Crystal, Symmetry, System, Functional, Result
hexagonal SnNbS2, "P-6m2, No. 187", 119Sn Mössbauer effect, r²SCAN, isomer shift at Sn nuclei (CaSnO3 or SnO2 standard) 3.38 mm/s; ΔEQ(Sn) -2.61 mm/s; electric field gradient (EFG) Vzz at tin nuclei 31.4 ×10²¹ V/m²; ηQ(Sn) 0.00
V3Co2PN, Fd-3m, -, r²SCAN, maximum on-site magnetic moment 1.21 Bohr magnetons; Js 0.63 T; magnitude of the spin polarisation P at the Fermi energy 82 %; energy change from FM to the most stable non-FM ordering 48 meV per magnetic atom